Calculated properties

- ordered Sr0.5Ca0.5TiO3 [#44]: GGA-PBEsol (remark: doubtful: the cell and its end members may not have kept one structure) energy of mixing from CaTiO3 and SrTiO3 in the Imma structure 8.212 meV/atom